Simulation summary

Compound & Method & Remark & Result & lab value \\
\hline
GaAs–GaAsP (P content 87.5%) heterointerface (substrate: GaAs(001)) & HSE06+SOC & - & conduction-band edge of GaAs$_{0.125}$P$_{0.875}$ above that of GaAs 0.0836 eV; valence-band edge of GaAs above that of GaAs$_{0.125}$P$_{0.875}$ 0.227 eV; theoretical band gap of GaAs 1.30 eV; theoretical band gap of GaAs$_{0.125}$P$_{0.875}$ 1.61 eV & - \\
InGaSb (In content 31.25%)–InAlSb (In content 12.5%) heterointerface (substrate: In$_{0.25}$Al$_{0.75}$Sb(001)) & HSE06+SOC & - & conduction-band edge of In$_{0.125}$Al$_{0.875}$Sb above that of In$_{0.3125}$Ga$_{0.6875}$Sb 0.772 eV; valence-band edge of In$_{0.3125}$Ga$_{0.6875}$Sb above that of In$_{0.125}$Al$_{0.875}$Sb 0.380 eV; theoretical band gap of In$_{0.3125}$Ga$_{0.6875}$Sb 0.255 eV; theoretical band gap of In$_{0.125}$Al$_{0.875}$Sb 1.41 eV & - \\
AlAsP (P content 93.75%)–In$_{0.1875}$Al$_{0.375}$Ga$_{0.4375}$P heterointerface (substrate: Al$_{0.5625}$Ga$_{0.4375}$P(001)) & HSE06+SOC & - & conduction-band edge of In$_{0.1875}$Al$_{0.375}$Ga$_{0.4375}$P above that of AlAs$_{0.0625}$P$_{0.9375}$ 0.315 eV; valence-band edge of AlAs$_{0.0625}$P$_{0.9375}$ above that of In$_{0.1875}$Al$_{0.375}$Ga$_{0.4375}$P -0.386 eV; theoretical band gap of AlAs$_{0.0625}$P$_{0.9375}$ 2.163 eV; theoretical band gap of In$_{0.1875}$Al$_{0.375}$Ga$_{0.4375}$P 2.092 eV & - \\
La$_{0.5}$Y$_{0.5}$Al$_{0.5}$In$_{0.5}$O$_3$–LaAl$_{0.75}$Y$_{0.25}$O$_3$ heterointerface (substrate: SrTiO$_3$(001)) & a dielectric-dependent hybrid+SOC & this method failed a lab check: barrier for electrons & conduction-band edge of LaAl$_{0.75}$Y$_{0.25}$O$_3$ above that of La$_{0.5}$Y$_{0.5}$Al$_{0.5}$In$_{0.5}$O$_3$ 0.245 eV & - \\
β-AlGaO3–β-(Al0.75Ga0.25)2O3 heterointerface (substrate: β-(Al0.75Ga0.25)2O3(001)) & a dielectric-dependent hybrid+SOC & - & conduction-band edge of β-(Al0.75Ga0.25)2O3 above that of β-AlGaO3 0.403 eV; theoretical band gap of β-AlGaO$_3$ 6.47 eV; theoretical band gap of β-(Al0.75Ga0.25)2O3 7.04 eV & - \\
β-Ga$_2$O$_3$–β-Al$_{0.75}$In$_{0.25}$GaO$_3$ heterointerface (substrate: β-Ga$_2$O$_3$(001)) & a dielectric-dependent hybrid+SOC & - & conduction-band edge of β-Al$_{0.75}$In$_{0.25}$GaO$_3$ above that of β-Ga$_2$O$_3$ 0.443 eV; theoretical band gap of β-Ga$_2$O$_3$ 5.041 eV; theoretical band gap of β-Al$_{0.75}$In$_{0.25}$GaO$_3$ 5.496 eV & - \\
AlAsP (P content 81.25%)–AlGaP (Al content 18.75%) heterointerface (substrate: GaP(001)) & HSE06+SOC & - & conduction-band edge of Al$_{0.1875}$Ga$_{0.8125}$P above that of AlAs$_{0.1875}$P$_{0.8125}$ 0.516 eV; valence-band edge of AlAs$_{0.1875}$P$_{0.8125}$ above that of Al$_{0.1875}$Ga$_{0.8125}$P -0.313 eV; theoretical band gap of AlAs$_{0.1875}$P$_{0.8125}$ 2.029 eV; theoretical band gap of Al$_{0.1875}$Ga$_{0.8125}$P 2.233 eV & - \\
K0.5Ag0.5Nb0.75Sb0.25O3/CaTiO3 on SrTiO3(001) & a dielectric-dependent hybrid+SOC & this method failed a lab check: barrier for electrons & conduction-band edge of CaTiO$_3$ above that of K$_{0.5}$Ag$_{0.5}$Nb$_{0.75}$Sb$_{0.25}$O$_3$ 0.551 eV & - \\
CdS0.5625Te0.4375/Zn0.375Cd0.625Se0.6875Te0.3125 on ZnTe(110) & HSE06+SOC & - & conduction-band edge of Zn$_{0.375}$Cd$_{0.625}$Se$_{0.6875}$Te$_{0.3125}$ above that of CdS$_{0.5625}$Te$_{0.4375}$ 0.0431 eV; valence-band edge of CdS$_{0.5625}$Te$_{0.4375}$ above that of Zn$_{0.375}$Cd$_{0.625}$Se$_{0.6875}$Te$_{0.3125}$ -0.0363 eV; theoretical band gap of CdS$_{0.5625}$Te$_{0.4375}$ 1.31 eV; theoretical band gap of Zn$_{0.375}$Cd$_{0.625}$Se$_{0.6875}$Te$_{0.3125}$ 1.32 eV & - \\
In$_{0.625}$Al$_{0.0625}$Ga$_{0.3125}$P–AlAsP (P content 43.75%) heterointerface (substrate: GaAs(001)) & HSE06+SOC & - & conduction-band edge of AlAs$_{0.5625}$P$_{0.4375}$ above that of In$_{0.625}$Al$_{0.0625}$Ga$_{0.3125}$P -0.159 eV; valence-band edge of In$_{0.625}$Al$_{0.0625}$Ga$_{0.3125}$P above that of AlAs$_{0.5625}$P$_{0.4375}$ 0.235 eV; theoretical band gap of In$_{0.625}$Al$_{0.0625}$Ga$_{0.3125}$P 1.837 eV; theoretical band gap of AlAs$_{0.5625}$P$_{0.4375}$ 1.914 eV & - \\
Al0.625Ga0.375As0.0625Sb0.9375/AlAs0.0625Sb0.9375 on GaSb(001) & HSE06+SOC & - & conduction-band edge of AlAs$_{0.0625}$Sb$_{0.9375}$ above that of Al$_{0.625}$Ga$_{0.375}$As$_{0.0625}$Sb$_{0.9375}$ 0.000 eV; valence-band edge of Al$_{0.625}$Ga$_{0.375}$As$_{0.0625}$Sb$_{0.9375}$ above that of AlAs$_{0.0625}$Sb$_{0.9375}$ 0.172 eV; theoretical band gap of Al$_{0.625}$Ga$_{0.375}$As$_{0.0625}$Sb$_{0.9375}$ 1.330 eV; theoretical band gap of AlAs$_{0.0625}$Sb$_{0.9375}$ 1.502 eV & - \\
Ge–Si$_{0.34375}$Ge$_{0.53125}$Sn$_{0.125}$ heterointerface (substrate: Si$_{0.34375}$Ge$_{0.53125}$Sn$_{0.125}$(110)) & HSE06+SOC & - & conduction-band edge of Si$_{0.34375}$Ge$_{0.53125}$Sn$_{0.125}$ above that of Ge 0.0695 eV; valence-band edge of Ge above that of Si$_{0.34375}$Ge$_{0.53125}$Sn$_{0.125}$ 0.147 eV; theoretical band gap of Ge 0.610 eV; theoretical band gap of Si$_{0.34375}$Ge$_{0.53125}$Sn$_{0.125}$ 0.826 eV & - \\
SiSn (Sn content 3.125%)–SiGe (Ge content 62.5%) heterointerface (substrate: Si(110)) & HSE06+SOC & - & conduction-band edge of Si$_{0.375}$Ge$_{0.625}$ above that of Si$_{0.96875}$Sn$_{0.03125}$ 0.154 eV; valence-band edge of Si$_{0.96875}$Sn$_{0.03125}$ above that of Si$_{0.375}$Ge$_{0.625}$ -0.527 eV; theoretical band gap of Si$_{0.96875}$Sn$_{0.03125}$ 0.948 eV; theoretical band gap of Si$_{0.375}$Ge$_{0.625}$ 0.575 eV & - \\
AlN–AlGaN (Al content 50%) heterointerface (substrate: AlN(0001)) & HSE06+SOC & - & conduction-band edge of Al$_{0.5}$Ga$_{0.5}$N above that of AlN -0.822 eV; theoretical band gap of AlN 5.636 eV; theoretical band gap of Al$_{0.5}$Ga$_{0.5}$N 4.367 eV & - \\
PbZr$_{0.25}$Ge$_{0.75}$O$_3$–SrZr$_{0.5}$Ge$_{0.5}$O$_3$ heterointerface (substrate: YInO$_3$(001)) & a dielectric-dependent hybrid+SOC & this method failed a lab check: barrier for electrons & conduction-band edge of SrZr$_{0.5}$Ge$_{0.5}$O$_3$ above that of PbZr$_{0.25}$Ge$_{0.75}$O$_3$ 2.480 eV & - \\
In$_{0.6875}$Al$_{0.1875}$Ga$_{0.125}$As–InAsP (P content 75%) heterointerface (substrate: InP(001)) & HSE06+SOC & - & conduction-band edge of InAs$_{0.25}$P$_{0.75}$ above that of In$_{0.6875}$Al$_{0.1875}$Ga$_{0.125}$As 0.0783 eV; valence-band edge of In$_{0.6875}$Al$_{0.1875}$Ga$_{0.125}$As above that of InAs$_{0.25}$P$_{0.75}$ 0.221 eV; theoretical band gap of In$_{0.6875}$Al$_{0.1875}$Ga$_{0.125}$As 0.794 eV; theoretical band gap of InAs$_{0.25}$P$_{0.75}$ 1.09 eV & - \\
ZnMgSe (Zn content 18.75%)–ZnTe heterointerface (substrate: InP(001)) & HSE06+SOC & - & conduction-band edge of ZnTe above that of Zn$_{0.1875}$Mg$_{0.8125}$Se 0.581 eV; valence-band edge of Zn$_{0.1875}$Mg$_{0.8125}$Se above that of ZnTe -1.780 eV; theoretical band gap of Zn$_{0.1875}$Mg$_{0.8125}$Se 3.220 eV; theoretical band gap of ZnTe 2.021 eV & - \\
GaAsSb (Sb content 50%)–InP heterointerface (substrate: InP(001)) & HSE06+SOC & - & conduction-band edge of InP above that of GaAs$_{0.5}$Sb$_{0.5}$ -0.154 eV; valence-band edge of GaAs$_{0.5}$Sb$_{0.5}$ above that of InP 0.797 eV; theoretical band gap of GaAs$_{0.5}$Sb$_{0.5}$ 0.741 eV; theoretical band gap of InP 1.384 eV & the interface of GaAs0.5Sb0.5 with InP: valence band offset = 0.62 eV (GaAs0.5Sb0.5's edge is the higher, approximate, type-II alignment) \\
β-(Al0.125Ga0.875)2O3–β-(Al0.375Ga0.625)2O3 heterointerface (substrate: β-(Al0.125Ga0.875)2O3(−201)) & a dielectric-dependent hybrid+SOC & - & conduction-band edge of β-(Al0.375Ga0.625)2O3 above that of β-(Al0.125Ga0.875)2O3 0.407 eV; theoretical band gap of β-(Al0.125Ga0.875)2O3 5.31 eV; theoretical band gap of β-(Al0.375Ga0.625)2O3 5.82 eV & - \\
Ge–SiGe (Ge content 18.75%) heterointerface (substrate: Si$_{0.3125}$Ge$_{0.6875}$(001)) & HSE06+SOC & - & conduction-band edge of Si$_{0.8125}$Ge$_{0.1875}$ above that of Ge -0.567 eV; valence-band edge of Ge above that of Si$_{0.8125}$Ge$_{0.1875}$ 0.597 eV; theoretical band gap of Ge 0.699 eV; theoretical band gap of Si$_{0.8125}$Ge$_{0.1875}$ 0.729 eV & - \\
GaAs/In0.3125Al0.6875P on GaAs(001) & HSE06+SOC & - & conduction-band edge of In$_{0.3125}$Al$_{0.6875}$P above that of GaAs -0.005 eV; valence-band edge of GaAs above that of In$_{0.3125}$Al$_{0.6875}$P 0.787 eV; theoretical band gap of GaAs 1.304 eV; theoretical band gap of In$_{0.3125}$Al$_{0.6875}$P 2.087 eV & - \\
KNbO$_3$–AgTaO$_3$ heterointerface (substrate: AgTaO$_3$(001)) & a dielectric-dependent hybrid+SOC & this method failed a lab check: barrier for electrons & conduction-band edge of AgTaO$_3$ above that of KNbO$_3$ 0.858 eV & - \\
LaScO$_3$–Ba$_{0.5}$Pb$_{0.5}$Sn$_{0.5}$Ti$_{0.5}$O$_3$ heterointerface (substrate: NdScO$_3$(001)) & a dielectric-dependent hybrid+SOC & this method failed a lab check: barrier for electrons & conduction-band edge of Ba$_{0.5}$Pb$_{0.5}$Sn$_{0.5}$Ti$_{0.5}$O$_3$ above that of LaScO$_3$ -1.811 eV & - \\
AlAs–GaAsSb (Sb content 25%) heterointerface (substrate: GaAs(001)) & HSE06+SOC & - & conduction-band edge of GaAs$_{0.75}$Sb$_{0.25}$ above that of AlAs -0.049 eV; valence-band edge of AlAs above that of GaAs$_{0.75}$Sb$_{0.25}$ -0.981 eV; theoretical band gap of AlAs 1.971 eV; theoretical band gap of GaAs$_{0.75}$Sb$_{0.25}$ 0.941 eV & - \\